First-principles data

Th5Pd2 (C2/c, #15) / r2SCAN meta-GGA / ρph(300 K) along the best-conducting direction (r2SCAN): 138.78 μΩ-cm
Rb3Zn4As4Br (P4/mmm) / r2SCAN meta-GGA / ρph(300 K) along the best-conducting direction (r2SCAN): 22.29 μΩ-cm / maximum-to-minimum directional resistivity ratio from the r²SCAN functional: 1289.39 / ρph(77 K) from Ziman's formula with r2SCAN: 6.56 μΩ-cm / r2SCAN relative temperature coefficient of the electron-phonon resistivity, d(ln ρ)/dT, at 300 K: 0.348 % per K / τ_Drude (300 K, r2SCAN): 12.6 fs / r2SCAN plasma frequency: 3.40 eV
ZnIn6SbO12 (R-3) / r2SCAN meta-GGA / ρph(300 K) along the best-conducting direction (r2SCAN): 30.00 μΩ-cm / maximum-to-minimum directional resistivity ratio from the r²SCAN functional: 1.06 / resistivity due to phonon scattering at 77 K, calculated with Ziman's formula: 1.34 μΩ-cm / r2SCAN relative temperature coefficient of the electron-phonon resistivity, d(ln ρ)/dT, at 300 K: 0.498 % per K / τ_Drude (300 K, r2SCAN): 22.0 fs / r2SCAN plasma frequency: 2.67 eV